Ge1 La4 P1 S2 (P2/m)
functional: r2SCAN+rVV10
n(La 5d) per atom summed over filled states: 2.0
n(La 4f) per atom summed over filled states: 0.2
occupied La 4f band center relative to the Fermi level: -2.14 eV
n(Ge 4s) per atom summed over filled states: 1.3
occupied Ge 4s band center relative to the Fermi level: -7.54 eV
n(Ge 4p) per atom summed over filled states: 3.0